When the 193Ir Mössbauer spectrum of Sc5IrZn4 in P4/mmm is calculated with DFT-r2SCAN, the Ir isomer shift δ (vs. Ir metal) is 1.47 mm/s.
We ran r²SCAN+rVV10 on MoTa2Te6 in Cm and found that its n(Te 5p) per atom summed over filled states is 4.2 and its Te 5p-band center vs. EF (occupied states) is -2.88 eV.